- Ga5Ta2 (P4/mbm): r2SCAN meta-GGA absorptive part ε2 of the interband dielectric function averaged from 800 to 2500 nm 39
- TaNbRu (P3m1): r2SCAN meta-GGA absorptive part ε2 of the interband dielectric function averaged from 800 to 2500 nm 37
- PdRhMg4Si2 (P-6m2): r2SCAN meta-GGA absorptive part ε2 of the interband dielectric function averaged from 800 to 2500 nm 15
- In5Rh6La (Cmmm): r2SCAN meta-GGA absorptive part ε2 of the interband dielectric function averaged from 800 to 2500 nm 29
- Pt3Pd (Cmmm): r2SCAN meta-GGA absorptive part ε2 of the interband dielectric function averaged from 800 to 2500 nm 52
- Ti2Zn3Ga3 (Pmmm): r2SCAN meta-GGA absorptive part ε2 of the interband dielectric function averaged from 800 to 2500 nm 13
- Sc3Si5 (Fdd2): r2SCAN meta-GGA absorptive part ε2 of the interband dielectric function averaged from 800 to 2500 nm 35
- AlZn2IrSc4 (R-3m): r2SCAN meta-GGA absorptive part ε2 of the interband dielectric function averaged from 800 to 2500 nm 31
- FeTiGe (I4/mmm): r2SCAN meta-GGA absorptive part ε2 of the interband dielectric function averaged from 800 to 2500 nm 33
- Ni4ZrHf2Ge4 (Immm): r2SCAN meta-GGA absorptive part ε2 of the interband dielectric function averaged from 800 to 2500 nm 31
- Ga4Ca2Ba (Immm): r2SCAN meta-GGA absorptive part ε2 of the interband dielectric function averaged from 800 to 2500 nm 19
- RuMn3Nb4 (Pmmm): r2SCAN meta-GGA absorptive part ε2 of the interband dielectric function averaged from 800 to 2500 nm 28